With r²SCAN, we obtain for LaAg$_{7}$Zn$_{5}$ in Imm2 a number of electrons in occupied 5d states per La atom of 2.7, a lanthanum 5d band centre (filled states only, Fermi level at zero) of -2.26 eV, a number of electrons in occupied 4f states per La atom of 0.2, a lanthanum 4f band centre (filled states only, Fermi level at zero) of -2.23 eV, a number of electrons in occupied 4d states per Ag atom of 9.8 and a silver 4d band centre (filled states only, Fermi level at zero) of -5.09 eV.
Calculations on Ba$_{2}$Cu$_{3}$InGe$_{4}$ in P$\bar{4}$m2 with r²SCAN yield an average QTAIM atomic volume of Ba of 24.8 Å³, an average QTAIM atomic volume of Cu of 16.7 Å³, an average QTAIM atomic volume of In of 21.6 Å³ and an average QTAIM atomic volume of Ge of 22.8 Å³.
Calculations on AgCuFeO$_{4}$ in C2/m with r2SCAN+U yield a theoretical minimum direct band gap of 0.45 eV.
With r²SCAN, we obtain for ScZr$_{8}$ in P6/mmm a shortest Zr–Zr bond length of 2.86 Å and a shortest Sc–Sc bond length of 3.16 Å.
With r2SCAN+rVV10, we obtain for the neutral point defect V$_{\mathrm{O}}$ in C$_{8}$H$_{12}$O$_{4}$ in P$\bar{1}$ (site 2i at 0.49 0.78 0.25, O-rich) a ΔE$_{f}$ without atomic relaxation of 5.55 eV and a variation of the total magnetic moment of 0.0 Bohr magnetons.
With r²SCAN, we obtain for La$_{3}$Ta$_{2}$N$_{5}$S$_{2}$ in I4/mmm a cell volume per atom of 16.2 Å3/atom.
Calculations on holes in the valence band of CH$_{3}$CsN$_{2}$O in P2$_{1}$2$_{1}$2$_{1}$ with HSE06 + spin-orbit coupling (remark: The holes are so heavy that they may hop rather than move in bands, which the calculation assumes) yield a Seebeck coefficient at 600 K and a carrier concentration of 1e+18 cm⁻³ of 789 uV/K, a Seebeck coefficient at 600 K and a carrier concentration of 1e+19 cm⁻³ of 591 uV/K, a Seebeck coefficient at 600 K and a carrier concentration of 1e+20 cm⁻³ of 393 uV/K and a Seebeck coefficient at 600 K and a carrier concentration of 1e+21 cm⁻³ of 199 uV/K.
Calculations on GdTiTaO$_{6}$ in Pna2$_{1}$ with r2SCAN+U yield a theoretical band gap of 3.71 eV.
With r2SCAN + spin-orbit coupling, we obtain for electrons in K2Al2O3F2 in C2/m a (S²σ/τ)_max at room temperature of 3.0 ×10¹⁰ W/(m K² s), a (S²σ/τ)_max at T = 600 K of 8.2 ×10¹⁰ W/(m K² s) and a (S²σ/τ)_max at T = 900 K of 15 ×10¹⁰ W/(m K² s).
With r²SCAN, we obtain for Ba5Ru2O9Br2 in P63/mmc (at 300 K) a v$_{median}$ of heat carriers along the axis of largest κ of 1.8 km s⁻¹ and a median lifetime of phonons carrying heat along the best-conducting direction of 6.2 ps.
With r²SCAN, we obtain for Y$_{3}$RhAu$_{2}$Zn$_{3}$ in P$\bar{6}$2m a number of electrons in occupied 4d states per Y atom of 2.3, an yttrium 4d band centre (filled states only, Fermi level at zero) of -2.53 eV, a number of electrons in occupied 4d states per Rh atom of 8.7, a rhodium 4d band centre (filled states only, Fermi level at zero) of -2.36 eV, a number of electrons in occupied 5d states per Au atom of 9.6 and a gold 5d band centre (filled states only, Fermi level at zero) of -5.38 eV.
Calculations on Hg$_{2}$As$_{3}$Br in C2/c with r2SCAN+rVV10 yield an n-type DOS effective mass of 0.75 m0, a conduction-band effective DOS at room temperature of 1.6e+19 cm^-3, an E$_{CB2}$ − E$_{CB1}$ of 0.83 eV, a m$_{h}$* of 0.71 m0, a m*$_{DOS}$,h of 1.7 m0 and an effective DOS N$_{v}$ (T = 300 K) of 5.6e+19 cm^-3.